DFT results

r2SCAN+SOC gives Cu2Ni15Sr2 [R-3m] a magnetic hardness parameter √(K/(μ₀M_s²)) of 2.16, an upper bound on (BH)_max of 33 kJ/m³ and a spin contribution to the magnetization of 0.41 T.
r2SCAN+SOC predicts that Pt6NiFe2 [Fmmm] has a magnetic hardness parameter √(K/(μ₀M_s²)) of 1.66, an upper bound on (BH)_max of 161 kJ/m³ and a spin contribution to the magnetization of 0.90 T.
r2SCAN+SOC gives CrMnFe14 [Cmmm] a magnetic hardness parameter √(K/(μ₀M_s²)) of 0.17 and a spin contribution to the magnetization of 2.24 T.